{"compound": "As1 Mg1 Pd2", "space_group": "Cmcm", "method": "r2SCAN meta-GGA", "ω_p [eV]": 4.52, "root mean square (RMS) electron velocity on the Fermi surface [×10⁵ m/s]": 6.51, "electrical resistivity times electron MFP [×10⁻¹⁶ Ω m²]": 16.6, "minimum plasma energy ħω_p [eV]": 3.67, "largest principal plasma frequency [eV]": 5.37, "figure of merit ρλ along the optimal transport axis [×10⁻¹⁶ Ω m²]": 12.6}
{"compound": "Al3 Bi1 Ga12 P16", "space_group": "I-43m", "system": "carriers: holes", "method": "HSE06 hybrid DFT", "hole mass m_h along the lowest-mass direction with the HSE06 hybrid functional [mₑ]": 1.30, "largest principal hole effective mass (HSE06) [mₑ]": 1.30, "assured HSE06 hole DOS effective mass [mₑ]": 5.39, "hole Fermi surface complexity factor (HSE06)": 8.4, "assured p-type complexity factor at the HSE06 level": 8.4, "HSE06 minimum direct VB1–VB2 splitting near the VBM [eV]": 1.22}
{"compound": "Cr1 Mn1 Si1 V1", "space_group": "F-43m", "method": "r2SCAN + spin-orbit coupling", "μ₀M_spin [T]": 0.50}
{"compound": "K3Sr2PdO6", "space_group": "C2/m", "method": "r2SCAN meta-GGA", "net magnetic moment μ [μ_B/atom]": 0.1}